DFT results

crystal, space group, functional, product of resistivity and electron mean free path along the least favourable axis [×10⁻¹⁶ Ω m²]
Ni4Ge3Te, Pmm2, r²SCAN, 12.6
Hf2TiAlN, P4/mmm, r²SCAN, 39.8